DFT results

the Ni-Ag-Rh compound NiAgRh$_3$ [No. 8] was studied in MACE-MPA-0 (machine-learned potential), where its frequency of the lowest Γ-point optical mode (negative values denote imaginary frequencies) equals 98.32 cm^-1.

Within r2SCAN, the (100) surface of hafnium titanium nitride Hf$_4$TiN$_5$ [No. 87] (terminated by a half-occupied layer of TiN, with HfN beneath) is found to have an on-site magnetic moment μ of the outermost Ti atoms of 0.37 Bohr magnetons.

Within r2SCAN, the scandium cobalt zinc carbide Sc$_2$CoZnC [No. 123] is found to have a bulk modulus K of 120 GPa.

C$_{10}$H$_{10}$N$_2$NiS$_8$ [No. 14] was studied in HSE06, where its theoretical E$_g$^dir equals 0.62 eV and its theoretical E$_g$^SOC equals 0.28 eV.

Within PBEsol, the (0001) surface of CaO [P63/mmc] (9.5 Å film) is found to have a surface ionization energy of 4.5 eV.

the indium germanide InGe [No. 216] was studied in AM05, where its mean atomic volume equals 29 A^3/atom.

Within r2SCAN with spin–orbit coupling, C14H11N3O5 [P-1] is found to have a valence-band spin splitting of 0.00 meV, a linear-in-k valence-band spin-splitting parameter of 0.00 eV Å, a conduction-band spin splitting of 0.00 meV and a linear spin-splitting coefficient of the conduction band of 0.00 eV Å.

Within r2SCAN+U, the strontium yttrium cobalt oxide Sr$_2$YCoO$_6$ [No. 139] is found to have a VB1–VB2 splitting in the spin channel of the VBM of 0.05 eV.